Calculated properties

Formula  Symmetry  Theory  Intensity reflection coefficient at 450 nm [%]  Intensity reflection coefficient at 550 nm [%]  Intensity reflection coefficient at 633 nm [%]  Intensity reflection coefficient at 650 nm [%]
BaAu2GaAl  I-4m2  r2SCAN  58  66  67  66
La2Pd6As  C2/m  r2SCAN  45  46  49  50
LaNi3Ga  Imma  r2SCAN  52  60  64  65
Sc6Cu5Ge  Immm  r2SCAN  36  40  42  43
Ca3Ag2Sn3  Cmcm  r2SCAN  52  54  50  50
La2AgBi  P4/mmm  r2SCAN+rVV10  45  45  44  45
La2Rh2Cu  Immm  r2SCAN  50  50  50  50
Ti2Au6In  C2/m  r2SCAN  52  55  55  56
La4PdIn  C2/c  r2SCAN  57  64  63  63
Ti2MnCoRh2Ga2  P-4m2  r2SCAN  51  50  48  48
Y4Au3Sn  Pmm2  r2SCAN  42  48  52  53
Cu2PtAl  F-43m  r2SCAN  49  60  73  80